DFT results

BF4In (Pnma) | r2SCAN+rVV10 | STH level depth: 3.89 eV | energy gain upon hole self-trapping: 1.837 eV